{"formula": "NbVW", "sg": "Cmme", "xc": "DFT (r2SCAN)", "states at the Fermi level per eV per atom of its element (Nb 4d)": 0.75, "states at the Fermi level per eV per atom of its element (V 3d)": 1.10, "states at the Fermi level per eV per atom of its element (W 5d)": 0.53}
{"formula": "Pd₈Cu₂Sn", "sg": "C2/m", "xc": "DFT (r2SCAN)", "states at the Fermi level per eV per atom of its element (Pd 4d)": 0.65, "states at the Fermi level per eV per atom of its element (Cu 3d)": 0.20, "states at the Fermi level per eV per atom of its element (Sn 5s)": 0.087, "states at the Fermi level per eV per atom of its element (Sn 5p)": 0.24}
{"formula": "Ni9RuGa2", "sg": "P4/mmm", "xc": "DFT (r2SCAN)", "states at the Fermi level per eV per atom of its element (Ni 3d)": 0.75, "states at the Fermi level per eV per atom of its element (Ru 4d)": 0.55, "states at the Fermi level per eV per atom of its element (Ga 4s)": 0.042, "states at the Fermi level per eV per atom of its element (Ga 4p)": 0.18}
{"formula": "LiY₂Te₃", "sg": "Immm", "xc": "r2SCAN+rVV10", "states at the Fermi level per eV per atom of its element (Y 4d)": 0.85, "states at the Fermi level per eV per atom of its element (Te 5s)": 0.002, "states at the Fermi level per eV per atom of its element (Te 5p)": 0.069}
{"formula": "MgCoRuP2", "sg": "I-4m2", "xc": "DFT (r2SCAN)", "states at the Fermi level per eV per atom of its element (Co 3d)": 0.50, "states at the Fermi level per eV per atom of its element (Ru 4d)": 0.39, "states at the Fermi level per eV per atom of its element (P 3p)": 0.17}
{"formula": "Sr₆Pt₁₁Sn₁₂", "sg": "Ibam", "xc": "DFT (r2SCAN)", "states at the Fermi level per eV per atom of its element (Sr 4d)": 0.39, "states at the Fermi level per eV per atom of its element (Pt 5d)": 0.23, "states at the Fermi level per eV per atom of its element (Sn 5s)": 0.049, "states at the Fermi level per eV per atom of its element (Sn 5p)": 0.44}
{"formula": "Zr2FeIr2CuAl2", "sg": "P-4m2", "xc": "DFT (r2SCAN)", "states at the Fermi level per eV per atom of its element (Zr 4d)": 0.38, "states at the Fermi level per eV per atom of its element (Fe 3d)": 1.42, "states at the Fermi level per eV per atom of its element (Ir 5d)": 0.42, "states at the Fermi level per eV per atom of its element (Cu 3d)": 0.15, "states at the Fermi level per eV per atom of its element (Al 3p)": 0.31}
{"formula": "TiRh3Al2", "sg": "P4/mmm", "xc": "DFT (r2SCAN)", "states at the Fermi level per eV per atom of its element (Ti 3d)": 1.17, "states at the Fermi level per eV per atom of its element (Rh 4d)": 0.65, "states at the Fermi level per eV per atom of its element (Al 3p)": 0.23}
{"formula": "LaNi₄Au", "sg": "F4̄3m", "xc": "DFT (r2SCAN)", "states at the Fermi level per eV per atom of its element (La 5d)": 0.37, "states at the Fermi level per eV per atom of its element (La 4f)": 0.061, "states at the Fermi level per eV per atom of its element (Ni 3d)": 0.90, "states at the Fermi level per eV per atom of its element (Au 5d)": 0.061}
{"formula": "Rb₄KF₆", "sg": "R3̄c", "xc": "DFT (r2SCAN)", "states at the Fermi level per eV per atom of its element (F 2p)": 1.92}
{"formula": "Ti₆NbNi₅", "sg": "Cmmm", "xc": "DFT (r2SCAN)", "states at the Fermi level per eV per atom of its element (Ti 3d)": 1.03, "states at the Fermi level per eV per atom of its element (Nb 4d)": 0.34, "states at the Fermi level per eV per atom of its element (Ni 3d)": 0.55}
{"formula": "Li₃La₃InSi₂", "sg": "P6̄2m", "xc": "DFT (r2SCAN)", "states at the Fermi level per eV per atom of its element (La 5d)": 0.29, "states at the Fermi level per eV per atom of its element (La 4f)": 0.041, "states at the Fermi level per eV per atom of its element (In 5s)": 0.015, "states at the Fermi level per eV per atom of its element (In 5p)": 0.96, "states at the Fermi level per eV per atom of its element (Si 3p)": 0.20}
{"formula": "K₂MnI₂Br₄", "sg": "C2/m", "xc": "r2SCAN+U+rVV10", "states at the Fermi level per eV per atom of its element (Mn 3d)": 0.030, "states at the Fermi level per eV per atom of its element (I 5p)": 0.21, "states at the Fermi level per eV per atom of its element (Br 4p)": 0.062}
{"formula": "ordered NiGa₀.₅Al₀.₅", "sg": "P4/mmm", "xc": "DFT (r2SCAN)", "states at the Fermi level per eV per atom of its element (Ni 3d)": 0.47, "states at the Fermi level per eV per atom of its element (Ga 4s)": 0.046, "states at the Fermi level per eV per atom of its element (Ga 4p)": 0.24, "states at the Fermi level per eV per atom of its element (Al 3p)": 0.23}
{"formula": "Ti₂Co₅ZnB₂", "sg": "P4/mbm", "xc": "DFT (r2SCAN)", "states at the Fermi level per eV per atom of its element (Ti 3d)": 0.41, "states at the Fermi level per eV per atom of its element (Co 3d)": 0.33, "states at the Fermi level per eV per atom of its element (Zn 3d)": 0.020, "states at the Fermi level per eV per atom of its element (B 2p)": 0.084}
{"formula": "AuSbTe2", "sg": "R-3m", "xc": "r2SCAN+rVV10", "states at the Fermi level per eV per atom of its element (Au 5d)": 0.11, "states at the Fermi level per eV per atom of its element (Sb 5s)": 0.083, "states at the Fermi level per eV per atom of its element (Sb 5p)": 0.29, "states at the Fermi level per eV per atom of its element (Te 5s)": 0.019, "states at the Fermi level per eV per atom of its element (Te 5p)": 0.30}
{"formula": "MgCrRu₂", "sg": "P4/mmm", "xc": "DFT (r2SCAN)", "states at the Fermi level per eV per atom of its element (Cr 3d)": 1.27, "states at the Fermi level per eV per atom of its element (Ru 4d)": 0.68}
{"formula": "Cu₂Au₆Al", "sg": "C2/m", "xc": "DFT (r2SCAN)", "states at the Fermi level per eV per atom of its element (Cu 3d)": 0.11, "states at the Fermi level per eV per atom of its element (Au 5d)": 0.083, "states at the Fermi level per eV per atom of its element (Al 3p)": 0.42}
{"formula": "Ca2MnNi3Ge4", "sg": "P-4m2", "xc": "DFT (r2SCAN)", "states at the Fermi level per eV per atom of its element (Ca 3d)": 0.30, "states at the Fermi level per eV per atom of its element (Mn 3d)": 0.59, "states at the Fermi level per eV per atom of its element (Ni 3d)": 0.52, "states at the Fermi level per eV per atom of its element (Ge 4s)": 0.029, "states at the Fermi level per eV per atom of its element (Ge 4p)": 0.40}
{"formula": "MnPt₄", "sg": "I4/m", "xc": "DFT (r2SCAN)", "states at the Fermi level per eV per atom of its element (Mn 3d)": 0.23, "states at the Fermi level per eV per atom of its element (Pt 5d)": 1.20}
{"formula": "CaNiSn3", "sg": "Cmmm", "xc": "DFT (r2SCAN)", "states at the Fermi level per eV per atom of its element (Ca 3d)": 0.28, "states at the Fermi level per eV per atom of its element (Ni 3d)": 0.37, "states at the Fermi level per eV per atom of its element (Sn 5s)": 0.028, "states at the Fermi level per eV per atom of its element (Sn 5p)": 0.26}
{"formula": "MnRhCuSn", "sg": "F-43m", "xc": "DFT (r2SCAN)", "states at the Fermi level per eV per atom of its element (Mn 3d)": 0.39, "states at the Fermi level per eV per atom of its element (Rh 4d)": 0.51, "states at the Fermi level per eV per atom of its element (Cu 3d)": 0.12, "states at the Fermi level per eV per atom of its element (Sn 5s)": 0.053, "states at the Fermi level per eV per atom of its element (Sn 5p)": 0.43}
{"formula": "HfNbSi", "sg": "I4/mmm", "xc": "DFT (r2SCAN)", "states at the Fermi level per eV per atom of its element (Hf 5d)": 0.46, "states at the Fermi level per eV per atom of its element (Nb 4d)": 0.59, "states at the Fermi level per eV per atom of its element (Si 3p)": 0.14}
{"formula": "MgTaPd14", "sg": "P4/mmm", "xc": "DFT (r2SCAN)", "states at the Fermi level per eV per atom of its element (Ta 5d)": 0.42, "states at the Fermi level per eV per atom of its element (Pd 4d)": 0.78}